Computed values

## BaPdS [Cmcm, No. 63]
HSE06 with spin-orbit coupling results
excess of the least direct gap over the band gap by HSE06 with spin-orbit coupling: 0.00 eV
narrowing of HSE06's band gap by spin-orbit coupling: 0.01 eV